DFT results

formula & space group & theory & result \\
\hline
HoAcO$_{3}$ & Pnma & r²SCAN & m*$_{DOS}$ (electrons) 0.36 m0; CB effective density of states at 300 K 5.4e+18 cm⁻³; splitting between the lowest and second-lowest conduction bands 0.27 eV; effective mass of holes 3.2 m0; hole density-of-states effective mass 7.0 m0; valence band effective density of states N$_{v}$ at 300 K 4.6e+20 cm⁻³ \\
K2CdPdO4 & P2/m & r²SCAN & m*$_{DOS}$ (electrons) 6.5 m0; CB effective density of states at 300 K 4.1e+20 cm⁻³; splitting between the lowest and second-lowest conduction bands 0.92 eV; effective mass of holes 1.3 m0; hole density-of-states effective mass 1.6 m0; valence band effective density of states N$_{v}$ at 300 K 5e+19 cm⁻³ \\
Li$_{2}$Sn(OH)$_{6}$ (lithium hexahydroxostannate) & P2$_{1}$/c & r²SCAN & m*$_{DOS}$ (electrons) 0.50 m0; CB effective density of states at 300 K 8.8e+18 cm⁻³; splitting between the lowest and second-lowest conduction bands 1.41 eV; effective mass of holes 7.6 m0; hole density-of-states effective mass 7.0 m0; valence band effective density of states N$_{v}$ at 300 K 4.6e+20 cm⁻³ \\
C$_{2}$H$_{5}$Cd$_{2}$N$_{5}$O$_{8}$S$_{2}$ & P$\bar{1}$ & r2SCAN+rVV10 & m*$_{DOS}$ (electrons) 0.66 m0; CB effective density of states at 300 K 1.3e+19 cm⁻³; splitting between the lowest and second-lowest conduction bands 1.39 eV; effective mass of holes 4.2 m0; hole density-of-states effective mass 5.6 m0; valence band effective density of states N$_{v}$ at 300 K 3.3e+20 cm⁻³ \\
Gd$_{2}$V$_{2}$O$_{7}$ & P$\bar{1}$ & r2SCAN+U & m*$_{DOS}$ (electrons) 6.3 m0; CB effective density of states at 300 K 4e+20 cm⁻³; energy separation to the next conduction band of the same spin 0.00 eV; separation between E$_{c}$↑ and E$_{c}$↓ 0.63 eV; effective mass of holes 8.6 m0; hole density-of-states effective mass 6.9 m0 \\
GaRhTaO$_{6}$ & P4$_{2}$nm & r²SCAN & m*$_{DOS}$ (electrons) 11 m0; CB effective density of states at 300 K 8.9e+20 cm⁻³; energy separation to the next conduction band of the same spin 0.00 eV; effective mass of holes 3.1 m0; hole density-of-states effective mass 4.2 m0; valence band effective density of states N$_{v}$ at 300 K 2.1e+20 cm⁻³ \\
Rb$_{5}$CuP$_{2}$ & R$\bar{3}$m & r2SCAN+rVV10 & m*$_{DOS}$ (electrons) 0.26 m0; CB effective density of states at 300 K 3.3e+18 cm⁻³; splitting between the lowest and second-lowest conduction bands 1.16 eV; effective mass of holes 1.7 m0; hole density-of-states effective mass 3.7 m0; valence band effective density of states N$_{v}$ at 300 K 1.8e+20 cm⁻³ \\
K$_{4}$GeBr$_{6}$ & P4/mnc & r2SCAN+rVV10 & m*$_{DOS}$ (electrons) 8.4 m0; CB effective density of states at 300 K 6.1e+20 cm⁻³; splitting between the lowest and second-lowest conduction bands 0.00 eV; effective mass of holes 0.94 m0; hole density-of-states effective mass 5.3 m0; valence band effective density of states N$_{v}$ at 300 K 3.1e+20 cm⁻³ \\
KPb$_{2}$LaCl$_{8}$ & Pmmm & r2SCAN+rVV10 & m*$_{DOS}$ (electrons) 0.54 m0; CB effective density of states at 300 K 1e+19 cm⁻³; splitting between the lowest and second-lowest conduction bands 0.25 eV; effective mass of holes 1.6 m0; hole density-of-states effective mass 1.8 m0; valence band effective density of states N$_{v}$ at 300 K 6.1e+19 cm⁻³ \\
MnCaLi2Cl6 & R3, no. 146 & r2SCAN+U & m*$_{DOS}$ (electrons) 14 m0; CB effective density of states at 300 K 1.3e+21 cm⁻³; energy separation to the next conduction band of the same spin 0.00 eV; separation between E$_{c}$↑ and E$_{c}$↓ 0.44 eV; effective mass of holes 9.6 m0; hole density-of-states effective mass 11 m0 \\
Tl$_{6}$PbCl$_{8}$ & R$\bar{3}$ & r2SCAN+rVV10 & m*$_{DOS}$ (electrons) 4.0 m0; CB effective density of states at 300 K 2e+20 cm⁻³; splitting between the lowest and second-lowest conduction bands 0.00 eV; effective mass of holes 1.9 m0; hole density-of-states effective mass 5.7 m0; valence band effective density of states N$_{v}$ at 300 K 3.4e+20 cm⁻³ \\
AgCuF$_{6}$ & P312 & r²SCAN & m*$_{DOS}$ (electrons) 2.3 m0; CB effective density of states at 300 K 8.9e+19 cm⁻³; energy separation to the next conduction band of the same spin 0.10 eV; separation between E$_{c}$↑ and E$_{c}$↓ 0.39 eV; effective mass of holes 1.8 m0; hole density-of-states effective mass 1.8 m0 \\
Ta$_{3}$SeBr$_{7}$ & P3m1 & r2SCAN+rVV10 & m*$_{DOS}$ (electrons) 5.8 m0; CB effective density of states at 300 K 3.5e+20 cm⁻³; splitting between the lowest and second-lowest conduction bands 0.94 eV; effective mass of holes 6.5 m0; hole density-of-states effective mass 9.4 m0; valence band effective density of states N$_{v}$ at 300 K 7.3e+20 cm⁻³ \\
ScRhO$_{3}$ & Pnma & r²SCAN & m*$_{DOS}$ (electrons) 6.4 m0; CB effective density of states at 300 K 4.1e+20 cm⁻³; splitting between the lowest and second-lowest conduction bands 0.00 eV; effective mass of holes 2.3 m0; hole density-of-states effective mass 4.1 m0; valence band effective density of states N$_{v}$ at 300 K 2.1e+20 cm⁻³ \\
CaIrO3-type Al2O3 & Cmcm & r²SCAN & m*$_{DOS}$ (electrons) 0.38 m0; CB effective density of states at 300 K 5.8e+18 cm⁻³; splitting between the lowest and second-lowest conduction bands 2.08 eV; effective mass of holes 1.2 m0; hole density-of-states effective mass 2.5 m0; valence band effective density of states N$_{v}$ at 300 K 9.9e+19 cm⁻³ \\
RbLaMgBr$_{6}$ & P$\bar{3}$1c & r2SCAN+rVV10 & m*$_{DOS}$ (electrons) 47 m0; CB effective density of states at 300 K 8.1e+21 cm⁻³; splitting between the lowest and second-lowest conduction bands 0.00 eV; effective mass of holes 8.7 m0; hole density-of-states effective mass 15 m0; valence band effective density of states N$_{v}$ at 300 K 1.4e+21 cm⁻³ \\